cubic mercury(II) telluride in F4̄3m was studied in GGA-PBEsol, where its cell volume V (Z = 4) equals 277.0 Å³.
RbAgCuCl₅ in C2/c was studied in r2SCAN+U+rVV10, where its cell volume V equals 827.5 Å³ and its number of formula units Z equals 4.
lutetium tungstate in R32 was studied in r²SCAN, where its cell volume V (hexagonal axes) equals 1061 Å³ and its number of formula units Z equals 3.
Within GGA-PBE, cubic gallium monoarsenide is found to have a cell volume V of 190.0 Å³, a number of formula units Z of 4 and a volume per atom of 23.75 Å³.
(PCl4)(Cl2)(Br3) in P1 was studied in r2SCAN+D4, where its cell volume V equals 321.0 Å³ and its number of atoms in the cell equals 10.
cubic double perovskite CoPb₂TeO₆ was studied in SevenNet-l3i5 (machine-learned potential) (remark: not the ground state), where its cell volume V (40 atoms) equals 530.6 Å³ and its volume per atom equals 13.27 Å³.
Within PET-OMat-S+D3(BJ) (machine-learned potential), ordered In₀.₅Al₀.₅P in P3m1 is found to have a cell volume V (4 atoms) of 91.04 Å³.
CsCu2VTe4 in Ama2 was studied in GGA-PBE, where its cell volume V (32 atoms) equals 1059 Å³.
rock-salt argentous fluoride was studied in LDA, where its cell volume V equals 109.9 Å³ and its number of formula units Z equals 4.
ordered Sr₀.₅Ca₀.₅PbS₃ in I4̄2m was studied in MACE-MPA-0 (machine-learned potential), where its cell volume V equals 562.6 Å³, its number of atoms in the cell equals 20 and its volume per atom equals 28.13 Å³.
lithium monoboride in P6₃/mmc was studied in HSEsol, where its cell volume V (4 atoms) equals 42.41 Å³.
antifluorite dirubidium telluride was studied in r²SCAN, where its cell volume V (Z = 4) equals 626.8 Å³ and its volume per atom equals 52.23 Å³.
Within r²SCAN, Sr2Al2O5 in Pbca is found to have a cell volume V (72 atoms) of 983.5 Å³ and a volume per atom of 13.66 Å³.
Within r2SCAN+D3(BJ), TaTiMoS₆ in P3m1 is found to have a cell volume V (9 atoms) of 168.3 Å³.
Within r2SCAN+U, trirutile nickel(II) antimonate is found to have a cell volume V of 201.1 Å³ and a number of atoms in the cell of 18.
Ta₃N₂ in R3̄c was studied in vdW-DF3-opt2, where its cell volume V (hexagonal axes) equals 368.1 Å³ and its number of atoms in the cell equals 30.
HfPdNiGa in F4̄3m was studied in r²SCAN, where its cell volume V equals 240.4 Å³ and its number of formula units Z equals 4.
Within r²SCAN, Ni₂Sn in P4/nmm is found to have a cell volume V of 85.20 Å³ and a number of atoms in the cell of 6.
KLiSnSe2 in C2/m was studied in r2SCAN+rVV10, where its cell volume V (20 atoms) equals 565.8 Å³ and its volume per atom equals 28.29 Å³.
CaZn₂P₂ in P3̄m1 was studied in HSE, where its cell volume V (Z = 1) equals 96.40 Å³.
RbKAgNbO₄ in I4̄ was studied in r2SCAN+D3(BJ)-ATM, where its cell volume V equals 318.8 Å³ and its number of formula units Z equals 2.
ScC₂ in C2/c was studied in HSE12s, where its cell volume V equals 138.1 Å³ and its number of atoms in the cell equals 12.
HfMo₂N₃ in P3̄m1 was studied in GGA-PBE, where its cell volume V (6 atoms) equals 64.00 Å³.
Within WC, wurtzite cadmium(II) selenide is found to have a cell volume V of 112.2 Å³, a number of formula units Z of 2 and a volume per atom of 28.06 Å³.
Ti₆Mn₃TlSn₂ in Cmmm was studied in vdW-DF3-opt2, where its cell volume V (Z = 2) equals 387.4 Å³.
Within MACE-MPA-0 (machine-learned potential), Ag3P in Pm-3m is found to have a cell volume V of 111.4 Å³ and a number of formula units Z of 1.
TaGeNi₁₂Ga₂ in I4/mmm was studied in r²SCAN, where its cell volume V (32 atoms) equals 361.5 Å³ and its volume per atom equals 11.30 Å³.
NbPd₅Zn in P4/mmm was studied in PET-OMat-S (machine-learned potential), where its cell volume V (Z = 1) equals 113.0 Å³.
Within r2SCAN+rVV10, Ag₂TaXeF₁₁ in P1 is found to have a cell volume V of 225.2 Å³ and a number of atoms in the cell of 15.
Within r²SCAN, Fe3Al2Si4 in Cmcm is found to have a cell volume V (36 atoms) of 438.5 Å³.
NaLi₂Bi in Immm was studied in SevenNet-0 (machine-learned potential), where its cell volume V (8 atoms) equals 172.5 Å³.
Ti2MoZr6N3 in C2/m was studied in r²SCAN, where its cell volume V (24 atoms) equals 404.8 Å³.